Simulation summary

When Hg<sub>3</sub>Mg<sub>2</sub>SeTe<sub>4</sub> in No. 160 is calculated with PET-OMAD-S+D3(BJ) (machine-learned potential), the volume of the conventional unit cell (hexagonal axes) is 948.3 Å³, the number of atoms in the cell is 30 and the volume per atom is 31.61 Å³.